Calculated properties

r2SCAN+rVV10 run on La8P3OS4 (space group R-3m) finished: 5d-projected local density of states at the Fermi level per eV per lanthanum atom = 0.55, 4f-projected local density of states at the Fermi level per eV per lanthanum atom = 0.10, 3p-projected local density of states at the Fermi level per eV per phosphorus atom = 0.070, 2p-projected local density of states at the Fermi level per eV per oxygen atom = 0.037, 3p-projected local density of states at the Fermi level per eV per sulfur atom = 0.055
DFT (r2SCAN) run on Hf2Ti4Sn3N3 (space group C2/c) finished: 5d-projected local density of states at the Fermi level per eV per hafnium atom = 0.53, 3d-projected local density of states at the Fermi level per eV per titanium atom = 1.18, 5s-projected local density of states at the Fermi level per eV per tin atom = 0.035, 5p-projected local density of states at the Fermi level per eV per tin atom = 0.20, 2p-projected local density of states at the Fermi level per eV per nitrogen atom = 0.077